Computed values

ilmenite-type MnSnO3 was studied in Boltzmann equation in r²SCAN+U (remark: without scattering by spins), where its lattice thermal conductivity anisotropy κ_max/κ_min at 300 K (r2SCAN+U, BTE) equals 1.34, its smallest principal value of the lattice thermal conductivity tensor at 300 K from the Boltzmann transport equation with r²SCAN+U equals 6.98 W m⁻¹ K⁻¹ and its average lattice thermal conductivity at 300 K (r2SCAN+U) equals 8.56 W m⁻¹ K⁻¹.
Within Boltzmann equation in r²SCAN+U, alpha-CoV2O6 (C2/m) (remark: without scattering by spins) is found to have a lattice thermal conductivity anisotropy κ_max/κ_min at 300 K (r2SCAN+U, BTE) of 2.56, a smallest principal value of the lattice thermal conductivity tensor at 300 K from the Boltzmann transport equation with r²SCAN+U of 2.63 W m⁻¹ K⁻¹, a directionally averaged κL at 300 K (BTE, r2SCAN+U) of 4.65 W m⁻¹ K⁻¹ and an average lattice thermal conductivity at 300 K for a grain size of 50 nm (r2SCAN+U) of 3.6 W m⁻¹ K⁻¹.
Within Boltzmann equation in r²SCAN+U, CaV4O9 (P4/n) (remark: without scattering by spins) is found to have a lattice thermal conductivity anisotropy κ_max/κ_min at 300 K (r2SCAN+U, BTE) of 2.36, a smallest principal value of the lattice thermal conductivity tensor at 300 K from the Boltzmann transport equation with r²SCAN+U of 4.38 W m⁻¹ K⁻¹, a directionally averaged κL at 300 K (BTE, r2SCAN+U) of 8.36 W m⁻¹ K⁻¹ and an average lattice thermal conductivity at 300 K for a grain size of 50 nm (r2SCAN+U) of 4.5 W m⁻¹ K⁻¹.
MnWO4 (P2/c) was studied in Boltzmann equation in r²SCAN+U (remark: without scattering by spins), where its lattice thermal conductivity anisotropy κ_max/κ_min at 300 K (r2SCAN+U, BTE) equals 2.14, its smallest principal value of the lattice thermal conductivity tensor at 300 K from the Boltzmann transport equation with r²SCAN+U equals 3.60 W m⁻¹ K⁻¹, its directionally averaged κL at 300 K (BTE, r2SCAN+U) equals 5.44 W m⁻¹ K⁻¹ and its average lattice thermal conductivity at 300 K for a grain size of 50 nm (r2SCAN+U) equals 3.6 W m⁻¹ K⁻¹.